[r2SCAN+rVV10] tetragonal Zr2Ni(110) on top of orthorhombic GeF2(101): minimum interfacial distance = 2.12 Å, interface dipole barrier = -0.88 eV
[r2SCAN+rVV10] orthorhombic ScGe(010) on top of tetragonal KGa3(112): minimum interfacial distance = 2.55 Å, interface dipole barrier = -0.60 eV
[r2SCAN+rVV10] hexagonal Tm(0001) on top of trigonal Pr2O3(0001), coincidence cell 2: minimum interfacial distance = 2.14 Å, interface dipole barrier = 1.43 eV
[r2SCAN+rVV10] TiSi2(010) (Cmcm) on top of cubic TbTe(100): minimum interfacial distance = 2.78 Å
[r2SCAN+rVV10] cubic YP(100) on top of tetragonal Cu2CdSnTe4(001): minimum interfacial distance = 2.25 Å, interface dipole barrier = -0.457 eV
[r2SCAN+rVV10] cubic PrMg2(110) on top of cubic La2Zr2O7(110): minimum interfacial distance = 1.98 Å, interface dipole barrier = 1.35 eV
[r2SCAN+rVV10] Fm-3m Cu(111) on I41/amd NbBO4(110): minimum interfacial distance = 1.97 Å
[r2SCAN+rVV10] I4/mmm In(101) on Fd-3m ZnFe2O4(111): minimum interfacial distance = 2.14 Å, interface dipole barrier = -1.20 eV
[r2SCAN+rVV10] Pm-3m SrTl(110) on F-43m InSb(110): minimum interfacial distance = 3.01 Å, interface dipole barrier = -1.03 eV
[r2SCAN+rVV10] R-3m HgIn(01-12) on Imma MgB7(001): minimum interfacial distance = 2.27 Å, interface dipole barrier = -0.09 eV
[r2SCAN+rVV10] cubic PtIn2(111) on top of cubic GaP(111)B: minimum interfacial distance = 2.63 Å, interface dipole barrier = -0.32 eV
[r2SCAN+rVV10] Pm-3m ZrRu(110) on R-3m KErS2(10-14), fit 2: minimum interfacial distance = 2.46 Å, interface dipole barrier = 1.96 eV
[r2SCAN+rVV10] hexagonal Ru(0001) on top of hexagonal CaIn2P2(0001): minimum interfacial distance = 2.62 Å, interface dipole barrier = 0.51 eV
[r2SCAN+rVV10] Fd-3m C(100) on I-42d ZnSiAs2(100): minimum interfacial distance = 1.95 Å
[r2SCAN+rVV10] Fm-3m Rh(111) on Fd-3m Ge(111): minimum interfacial distance = 2.39 Å, interface dipole barrier = 0.331 eV
[r2SCAN+rVV10] cubic ZnGa2O4(100) on top of cubic KH(100): minimum interfacial distance = 1.71 Å, interface dipole barrier = 2.83 eV
[r2SCAN+rVV10] tetragonal TaAs(001) on top of cubic ZrC(100): minimum interfacial distance = 2.12 Å
[r2SCAN+rVV10] tetragonal MnPd(001) on top of orthorhombic PbZrO3(001): minimum interfacial distance = 2.04 Å
[r2SCAN+rVV10] orthorhombic Gd3NbO7(100) on top of rhombohedral LaSb5O12(10-14): minimum interfacial distance = 1.93 Å
[r2SCAN+rVV10] rhombohedral As(0001) on top of tetragonal Cu2HgGeS4(110): minimum interfacial distance = 2.34 Å, interface dipole barrier = -0.643 eV
[r2SCAN+rVV10] hexagonal NbSe2(0001) on top of cubic Co2MnGa(111): minimum interfacial distance = 2.27 Å
[r2SCAN+rVV10] R-3m PdCoO2(0001) on P63/mmc GaSe(0001): minimum interfacial distance = 2.37 Å, interface dipole barrier = 0.02 eV
[r2SCAN+rVV10] TaN(11-20) (P-62m) on top of tetragonal NdOBr(001), coincidence cell 2: minimum interfacial distance = 3.18 Å
[r2SCAN+rVV10] cubic Mo(110) on top of trigonal CaMg2As2(0001), coincidence cell 3: minimum interfacial distance = 2.66 Å, interface dipole barrier = 2.21 eV
[r2SCAN+rVV10] orthorhombic PtSi(011) on top of tetragonal BaWO4(101): minimum interfacial distance = 1.74 Å, interface dipole barrier = 3.45 eV
[r2SCAN+rVV10] cubic Pt(111) on top of rhombohedral Tl2O(0001): minimum interfacial distance = 2.69 Å, interface dipole barrier = 1.82 eV
[r2SCAN+rVV10] Fm-3m PaN(110) on F-43m CdS(110): minimum interfacial distance = 2.68 Å, interface dipole barrier = -1.74 eV
[r2SCAN+rVV10] orthorhombic Pd3S(001) on top of cubic ZnS(110): minimum interfacial distance = 2.33 Å
[r2SCAN+rVV10] trigonal SiO2(10-10) on top of monoclinic ScAl3N4(010) [wurtzite (11-20)]: minimum interfacial distance = 1.70 Å
[r2SCAN+rVV10] hexagonal AlN(0001)A on top of cubic HfO2(111): minimum interfacial distance = 1.81 Å
[r2SCAN+rVV10] cubic TiTc(100) on top of SiO2(001) (I-42d): minimum interfacial distance = 2.00 Å, interface dipole barrier = -2.88 eV
[r2SCAN+rVV10] Fm-3m Pd(100) on C2/c V2Se9(110): minimum interfacial distance = 2.34 Å, interface dipole barrier = 0.05 eV